Computed values

At the DFT-PBEsol level, the Mg-Pd-Au compound Mg3PdAu (space group Cmcm) shows a volume of the unit cell of 345.1 Å³ and a number of formula units Z of 4.
According to r²SCAN+D3(BJ)-ATM, the Ba-Ag-Bi compound BaAgBi (space group P4/nmm) has a volume of the unit cell of 195.7 Å³, a number of atoms in the cell of 6 and a volume per atom of 32.62 Å³.
According to r²SCAN+U, Ni3V2O8 (space group Cmce) has a volume of the unit cell of 555.9 Å³ and a number of formula units Z of 4.
According to PET-OMat-S (machine-learned potential), NiIn4AuSn4 (space group C2) has a volume of the unit cell of 488.0 Å³ and a number of atoms in the cell of 20.
At the DFT-PBE level, TaMo2 (space group P-3m1) shows a volume of the unit cell (Z = 1) of 49.52 Å³ and a volume per atom of 16.51 Å³.
At the DFT-PBEsol level, SrPbV2O8 (space group P-3) shows a volume of the unit cell of 192.4 Å³ and a number of formula units Z of 1.
At the vdW-DF3-opt1 level, the Ta-Nb-Co-Cu compound TaNb2Co6Cu3 (space group Immm) shows a volume of the unit cell (Z = 2) of 289.2 Å³.
At the Stillinger-Weber (force field) level, Cd6STe5 (space group P-4m2) shows a volume of the unit cell of 388.0 Å³, a number of atoms in the cell of 12 and a volume per atom of 32.33 Å³.